DFT results

Compound & Space group & Theory & Remark & Result \\
\hline
MgAgLuB$_{6}$ & Amm2 & PBEsol & - & unit cell volume (Z = 2) 183.0 Å³ \\
PdFe & P-6m2 & EAM (force field) & - & cell volume (2 atoms) 26.62 Å³; volume per atom 13.31 Å³ \\
Mo11Rh & Immm & r²SCAN & - & cell volume 372.2 Å³; number of formula units Z 2; volume per atom 15.51 Å³ \\
In$_{2}$Ga$_{3}$As$_{3}$N$_{2}$ & C2 & PET-MAD-S 1.6 (machine-learned potential) & - & cell volume 386.6 Å³; number of formula units Z 2; volume per atom 19.33 Å³ \\
MgSeO$_{4}$ (magnesium selenate) & I$\bar{4}$ & HSE06 & - & conventional cell volume 231.0 Å³; number of atoms in the cell 12 \\
L10 TaIr & - & HSE06 & - & unit cell volume 31.45 Å³; number of formula units Z 1 \\
Rh$_{2}$Zn$_{4}$GeSi & P$\bar{6}$m2 & HSE06 & - & unit cell volume 119.3 Å³; number of atoms in the cell 8; volume per atom 14.91 Å³ \\
SiC (carborundum) & Imm2 & PBE & - & cell volume (Z = 6) 129.1 Å³ \\
chalcopyrite AgAlSe2 & I-42d & PET-OMAD-S (machine-learned potential) & - & unit cell volume 385.2 Å³; number of atoms in the cell 16 \\
half-Heusler zirconium nickel stannide & - & r²SCAN & - & volume of the unit cell (12 atoms) 228.5 Å³ \\
NiSi & Pmmn & PBEsol & - & unit cell volume 45.26 Å³; number of atoms in the cell 4 \\
HfTa2W8 & C2/m & r²SCAN & - & unit-cell volume (22 atoms) 364.7 Å³; volume per atom 16.58 Å³ \\
Ti$_{3}$Co$_{3}$GaGe$_{2}$ & P$\bar{6}$2m & r²SCAN & - & unit cell volume (Z = 1) 124.1 Å³ \\
Ru$_{3}$CoAgAl$_{4}$ & Fmm2 & PBEsol & - & cell volume V 491.4 Å³; number of formula units Z 4; volume per atom 13.65 Å³ \\
LiBe$_{2}$AlO$_{4}$ & R$\bar{3}$m & r²SCAN & - & volume of the conventional unit cell (hexagonal axes, Z = 3) 179.3 Å³ \\
K$_{4}$Pu$_{3}$ZrO$_{12}$ & Im$\bar{3}$m & r²SCAN & - & volume of the conventional unit cell 599.2 Å³; number of formula units Z 2; volume per atom 14.98 Å³ \\
Ag$_{2}$ZnSiSe$_{2}$Te$_{2}$ & C2 & PBEsol & - & conventional cell volume 417.9 Å³; number of atoms in the cell 16 \\
NaLa$_{8}$H$_{8}$S$_{6}$ & R$\bar{3}$m & r²SCAN & - & volume of the unit cell (hexagonal axes) 1352 Å³; number of atoms in the cell 69 \\
CrTiOBr$_{7}$ & Fmm2 & PBE & - & unit cell volume (Z = 8) 3918 Å³; volume per atom 48.98 Å³ \\
Fe$_{3}$TiO$_{6}$ & P1 & r2SCAN+U & - & conventional cell volume (Z = 2) 211.6 Å³ \\
SrNi$_{4}$Ge$_{4}$ & I4/m & r²SCAN & - & unit cell volume (18 atoms) 297.7 Å³; volume per atom 16.54 Å³ \\
CaBi$_{2}$S$_{4}$ & Cmcm & PBEsol & - & unit cell volume (Z = 4) 687.6 Å³ \\
GdRbO$_{2}$ & R$\bar{3}$m & HSE12s & - & cell volume V (hexagonal axes) 242.8 Å³; number of atoms in the cell 12 \\
EuTiBO$_{5}$ & C2/c & r²SCAN & - & cell volume 337.6 Å³; number of atoms in the cell 32 \\
MgSnP2 & I-42d & HISS & - & unit cell volume 393.6 Å³; number of atoms in the cell 16 \\
HfW$_{2}$VO$_{8}$ & P$\bar{4}$m2 & PET-OMat-S (machine-learned potential) & doubtful: it relaxed to a cell whose proportions differ from the given one's by over 8% & cell volume V 160.1 Å³; number of formula units Z 1 \\
Cd$_{4}$S$_{3}$Te & Pm & PBEsol & - & unit cell volume 214.7 Å³; number of formula units Z 1 \\
Ni2PdSi2 & P4/mbm & r²SCAN & - & unit cell volume (10 atoms) 118.9 Å³; volume per atom 11.89 Å³ \\
CaCu5-type ThCo$_{5}$ & - & r²SCAN & - & unit cell volume 84.78 Å³; number of atoms in the cell 6 \\
NaMgP & P4/nmm & PET-OMat-S (machine-learned potential) & - & unit cell volume 129.5 Å³; number of formula units Z 2 \\
SnOS & P2$_{1}$3 & WC & - & unit cell volume 188.4 Å³; number of atoms in the cell 12; volume per atom 15.70 Å³ \\
Sc$_{2}$RuAg & P4/mmm & r²SCAN & - & volume of the unit cell 72.64 Å³; number of formula units Z 1 \\